When Al6Fe2Mn3Ni (Cmmm) is calculated with HSE (remark: doubtful: it relaxed to a cell whose proportions differ from the given one's by over 8%), the unit cell volume is 334.1 Å³ and the number of formula units Z is 2.
When Si7Sn (Pm) is calculated with DFT-LDA, the unit cell volume (8 atoms) is 170.7 Å³.
We ran r²SCAN on Li3O8Ti4 (Pmm2) and found that its cell volume V is 137.7 Å³ and its number of atoms in the cell is 15.
When Bi2InZn2 (I4/mmm) is calculated with r2SCAN-L, the volume of the conventional unit cell (Z = 2) is 272.1 Å³.
When GeSiO4 (I41/amd) is calculated with WC, the volume of the conventional unit cell (24 atoms) is 226.9 Å³ and the volume per atom is 9.453 Å³.
We ran r2SCANh on Ba4HfO12Ti3 (R3m) and found that its unit-cell volume (hexagonal axes) is 799.2 Å³ and its number of formula units Z is 3.
When Hg2Se3S (P21) is calculated with r2SCAN+rVV10, the unit cell volume is 312.4 Å³, the number of formula units Z is 2 and the volume per atom is 26.03 Å³.
We ran PET-OMat-S (machine-learned potential) on C3Si5 (P-43m) and found that its conventional cell volume is 101.6 Å³ and its number of atoms in the cell is 8.
We ran PET-OMat-S (machine-learned potential) on Br6Cs2GeSn (P4/mmm) and found that its conventional cell volume is 383.3 Å³, its number of formula units Z is 1 and its volume per atom is 38.33 Å³.
We ran r2SCAN+rVV10 on BiSb2Se5 (C2/m) and found that its cell volume V (Z = 4) is 893.8 Å³.
We ran PET-OMat-S (machine-learned potential) on TiCrP (P-62m) and found that its unit cell volume is 114.8 Å³ and its number of atoms in the cell is 9.
We ran PET-MAD-S 1.6 (machine-learned potential) on AlGaO8V2 (Cm) and found that its conventional cell volume is 264.1 Å³ and its number of formula units Z is 2.
When CaB6 (Pm-3m) is calculated with GGA-PBEsol, the volume of the conventional unit cell (Z = 1) is 70.31 Å³.
We ran r²SCAN on PtZn8 (I4/mmm) and found that its unit cell volume (Z = 2) is 251.7 Å³.
When RuSc2Sn (P4/mmm) is calculated with optPBE-vdW, the unit cell volume (Z = 1) is 80.62 Å³.
We ran r²SCAN on AgAu2In3 (R3m) and found that its cell volume V (hexagonal axes, Z = 3) is 411.0 Å³.
When Ba3PtSb2 (Pnma) is calculated with r²SCAN, the conventional cell volume is 872.2 Å³ and the number of atoms in the cell is 24.
We ran AM05 on barium hexaboride (BaB6) (Pm-3m) and found that its volume of the conventional unit cell (7 atoms) is 76.44 Å³ and its volume per atom is 10.92 Å³.
When CsRbH2Cl4 (I422) is calculated with HSE, the cell volume is 469.6 Å³, the number of atoms in the cell is 16 and the volume per atom is 29.35 Å³.
We ran r²SCAN on GaLu2O7Sb (Imma) and found that its unit cell volume (Z = 4) is 513.9 Å³.
We ran GGA-PBEsol on Cd2Cu3Si (P63/mmc) and found that its unit cell volume is 171.5 Å³ and its number of formula units Z is 2.
We ran r2SCAN+D3(BJ)-ATM on CsHTe (P21/m) and found that its cell volume V (6 atoms) is 232.6 Å³.
We ran GGA-PBEsol on As5Ga3In3P (Pmm2) and found that its cell volume is 299.0 Å³ and its number of formula units Z is 1.
We ran PET-OMat-S (machine-learned potential) on RhTa3Zr5 (Imm2) and found that its unit cell volume (Z = 2) is 361.4 Å³.
When C2GaW3 (P6_3/mmc) is calculated with PET-MAD-S 1.6 (machine-learned potential), the unit cell volume (12 atoms) is 147.6 Å³.
When SnIn2S2Te2 (R3m) is calculated with DFT-LDA, the cell volume (hexagonal axes) is 536.8 Å³ and the number of formula units Z is 3.
When magnesium orthostannate (Mg2SnO4) (Pbam) is calculated with PET-OMat-S (machine-learned potential), the volume of the unit cell (Z = 2) is 161.5 Å³.
When barium disilicide (BaSi2) (P6_3mc) is calculated with SOGGA, the unit cell volume is 152.3 Å³, the number of formula units Z is 2 and the volume per atom is 25.38 Å³.
We ran GGA-PBE on Cu2FN (P-4m2) and found that its unit cell volume (Z = 1) is 48.46 Å³ and its volume per atom is 12.12 Å³.
When Na2Mn(SeO4)2·2H2O (P21/c) is calculated with r2SCAN+U, the volume of the conventional unit cell is 426.7 Å³, the number of formula units Z is 2 and the volume per atom is 11.23 Å³.
When L10 IrMn (P4/mmm) is calculated with r²SCAN, the cell volume is 27.22 Å³ and the number of formula units Z is 1.
We ran r2SCAN+U on NiO2Rb (Pna2_1) and found that its cell volume V (16 atoms) is 259.4 Å³.